Calculated properties

Task: estimate the r2SCAN result for ScZr3N (space group Pm-3m).
Answer: unit cell volume (5 atoms) 95.31 Å³

Task: estimate the r²SCAN+rVV10 result for FrAt2 (space group C2/m).
Answer: unit cell volume (12 atoms) 735.0 Å³

Q: What does optB86b-vdW give for Te8IBr (space group P1)?
A: The unit cell volume is 360.3 Å³, the number of atoms in the cell is 10 and the volume per atom is 36.03 Å³.

Q: What does HSE06 give for Ta6WMo5 (space group #71)?
A: The unit cell volume (24 atoms) is 397.2 Å³.

Task: estimate the r2SCAN result for La2Ir3Sn (space group #166).
Answer: unit cell volume (hexagonal axes, 18 atoms) 368.5 Å³ and volume per atom 20.47 Å³

Task: estimate the r2SCAN result for chalcopyrite cadmium silicon phosphide.
Answer: unit cell volume (16 atoms) 339.0 Å³

Task: estimate the MACE-MPA-0 (machine-learned potential) result for Sc2TlP3 (space group P-6m2).
Answer: unit cell volume 125.8 Å³, number of atoms in the cell 6 and volume per atom 20.96 Å³

Task: estimate the AM05 result for thallium bismuth sulfide (space group #166).
Answer: unit cell volume (hexagonal axes, 12 atoms) 321.6 Å³